Computed values

| Crystal | Space group | Functional | Result |
|---|---|---|---|
| monoclinic C4 La3 Rh1 | C2/m | r²SCAN | distance to the convex hull 34 meV per atom; atomisation energy per atom 6.37 eV/atom; total DOS at the Fermi energy 0.23 per eV per atom; unrenormalised electronic heat capacity coefficient 4.24 mJ/(mol K²); ρ 6.61 g/cm3 |
| tetragonal Al1 Ni12 Zr3 | P4/mmm | r²SCAN | distance to the convex hull 20 meV per atom; atomisation energy per atom 5.20 eV/atom; total DOS at the Fermi energy 0.31 per eV per atom; unrenormalised electronic heat capacity coefficient 11.5 mJ/(mol K²); ρ 8.46 g/cm3 |
| monoclinic Cs3 S6 Sc2 U1 | C2/m | r2SCAN+rVV10 | distance to the convex hull 13 meV per atom; atomisation energy per atom 4.85 eV/atom; total DOS at the Fermi energy 0.16 per eV per atom; unrenormalised electronic heat capacity coefficient 4.4 mJ/(mol K²); ρ 4.69 g/cm3; ΔH$_{f}$ (incl. SOC) -1.909 eV/atom |
| tetragonal Ag3 Ca4 Ga1 | P4/mmm | r²SCAN | distance to the convex hull 34 meV per atom; atomisation energy per atom 2.80 eV/atom; total DOS at the Fermi energy 0.66 per eV per atom; unrenormalised electronic heat capacity coefficient 12.48 mJ/(mol K²); ρ 4.63 g/cm3 |